Simulation summary

trigonal Fe-Co-Pd-Mn compound Fe₃CoPdMn [P3m1] was studied in HISS (remark: another spin order may be lower), where its net magnetic moment per formula unit equals 14.74 μB.

Within r2SCAN, cubic Tb-Mg-Co compound TbMgCo₄ [F4̄3m] (remark: 4f moments left out) is found to have a net magnetic moment per formula unit of 5.59 μB.

Within r2SCAN+rVV10, Ru2Te5 [Pbcn] is found to have a net magnetic moment per formula unit of 0.00 μB.

CoPt5 [P4/mmm] was studied in BEEF-vdW, where its net magnetic moment per formula unit equals 3.50 μB.

Within r2SCAN, rhombohedral praseodymium copper oxide PrCuO₂ [R3̄m] (remark: 4f moments left out) is found to have a net magnetic moment per formula unit of 0.00 μB.

Within r2SCAN+U, cubic gadolinium manganese oxide Gd₂Mn₂O₇ [Fd3̄m] is found to have a net magnetic moment per formula unit of 20.00 μB.

Within r2SCAN, VMnIn2 [P-1] (remark: the magnetic order is undecided) is found to have a net magnetic moment per formula unit of 0.39 μB.

cubic manganese iridium telluride MnIrTe [F4̄3m] was studied in LDA, where its net magnetic moment per formula unit equals 3.98 μB.